DFT results

formula  space group  method  remark  magnetic moment [μB/formula unit]
C12H11Cl3CoN6  P-1  PBEsol+SOC  another spin order may be lower  3.00
Ba3Mn3O7  Cc  HSE06  -  0.00
UPuCl6  R-3  r2SCAN+U  -  8.0
VGe  Cmcm  r2SCAN  -  0.00